Simulation summary

Task: estimate the HSE06+SOC result for electrons in the conduction band of Ca2Li4MgN6Si2 [C2/m].
Answer: (PF/τ)_max (300 K) 9.6 ×10¹⁰ W/(m K² s), (PF/τ)_max (600 K) 32 ×10¹⁰ W/(m K² s) and (PF/τ)_max (900 K) 55 ×10¹⁰ W/(m K² s)